According to HSE, MgSnVF₆ (P-31c, #163) has a sizes of the largest moments within atomic spheres (V) of 2.28 μB.
At the r²SCAN level, Fr₂RaNb₂O₇ (C2/m, #12) shows an energy above hull of 13 meV/atom, a density of 7.55 g/cm³ and a formation energy with spin-orbit coupling of -2.751 eV/atom.